Computed values

We ran hybrid DFT (HSE06) on CaSiN₂ (space group I-42d, tetragonal) and found that its total spin moment is 0.00 μB per formula unit.